Simulation summary

PbMg (P6$_3$/mmc) by EAM (force field) -> volume of the unit cell (Z = 2) 119.3 Å³, volume per atom 29.83 Å³
β-Sn (I41/amd) by PET-OMAD-S (machine-learned potential) -> unit-cell volume 107.1 Å³, number of atoms in the cell 4, volume per atom 26.78 Å³
MgBa$_5$ (P4/mmm) by r2SCAN -> cell volume V 352.7 Å³, number of formula units Z 1
TaCa$_2$Na$_3$O$_6$ (C2/m) by r2SCAN -> conventional cell volume 307.2 Å³, number of formula units Z 2
GaCuPdLa (R3m) by PBEsol -> volume of the unit cell (hexagonal axes, 12 atoms) 235.5 Å³, volume per atom 19.63 Å³
thallium(III) oxychloride (Pmmn) by rVV10 -> conventional cell volume (Z = 2) 129.7 Å³, volume per atom 21.61 Å³
PdNi6Cu3Sn2 (P-3m1) by PBEsol -> cell volume V 149.5 Å³, number of atoms in the cell 12
zinc telluride by rSCAN -> unit cell volume 226.8 Å³, number of atoms in the cell 8
BiAsSe3 (R3m) by rVV10 -> unit cell volume (hexagonal axes, 15 atoms) 403.8 Å³
A15 AuV$_3$ by PBEsol -> volume of the unit cell 111.2 Å³, number of formula units Z 2
PtOsLi$_2$ (P$\bar{6}$m2) by r2SCAN -> unit cell volume 54.24 Å³, number of atoms in the cell 4
Ge$_2$InSbTe$_5$ (P3m1) by rev-vdW-DF2 -> volume of the conventional unit cell 279.3 Å³, number of formula units Z 1
SrThRbCsS$_4$ (P2/m) by PBEsol -> volume of the conventional unit cell (Z = 1) 243.5 Å³
ordered Sr$_{0.5}$Ca$_{0.5}$S$_2$ (C2/m) by PBEsol -> unit cell volume (12 atoms) 289.3 Å³, volume per atom 24.11 Å³
TaScBa$_2$O$_6$ (P4/mmm) by SevenNet-l3i5 (machine-learned potential) -> volume of the unit cell 144.6 Å³, number of formula units Z 1
carbon diselenide (P4$_2$/mnm) by rVV10 -> unit cell volume 174.5 Å³, number of formula units Z 2
Al$_3$Au$_4$ (R$\bar{3}$m) by r2SCAN -> volume of the unit cell (hexagonal axes) 361.4 Å³, number of formula units Z 3
In3GaAlSb5 (Imm2, no. 44) by r2SCAN -> volume of the conventional unit cell 653.6 Å³, number of formula units Z 2
In$_4$MgLa$_{15}$ (P4/mmm) by r2SCAN -> unit cell volume (20 atoms) 658.2 Å³
Cs2RbGdCl6 (Fm-3m, no. 225) by PBE+U -> unit cell volume (Z = 4) 1576 Å³
Al$_3$Cu$_2$NiY$_3$ (P$\bar{6}$2m) by r2SCAN -> unit cell volume (9 atoms) 168.9 Å³
CuAgY$_2$O$_4$ (P$\bar{6}$m2) by r2SCAN -> unit cell volume 127.2 Å³, number of formula units Z 1
In$_2$V$_2$Be (Cmce) by PBE -> cell volume (40 atoms) 673.2 Å³
HgCd$_3$STe$_3$ (P3m1) by PBEsol -> unit cell volume (8 atoms) 255.1 Å³
Ta$_6$Zr$_3$BC$_2$ (C2/m) by PET-MAD-S 1.6 (machine-learned potential) -> cell volume 397.8 Å³, number of formula units Z 2
copper indium selenide (P$\bar{4}$m2) by PBEsol -> volume of the conventional unit cell (4 atoms) 96.32 Å³
niobium(V) bromide (P$\bar{1}$) by HSE06 -> unit cell volume 491.6 Å³, number of atoms in the cell 12
In$_4$ZnPd$_3$ (Im$\bar{3}$m) by r2SCAN+rVV10 -> cell volume (Z = 2) 280.0 Å³
ordered Ta$_{0.75}$Nb$_{0.25}$As (C2) by r2SCAN+SOC -> conventional cell volume 278.3 Å³, number of atoms in the cell 16, volume per atom 17.39 Å³
BaCaNi2Ru2Ge4 (C222) by PBEsol -> volume of the unit cell 363.3 Å³, number of atoms in the cell 20
akimotoite (magnesium metasilicate) (R$\bar{3}$) by PBE -> volume of the conventional unit cell (hexagonal axes, 30 atoms) 271.3 Å³
HfAuZn4 (F-43m) by PBEsol -> unit cell volume 367.3 Å³, number of atoms in the cell 24, volume per atom 15.30 Å³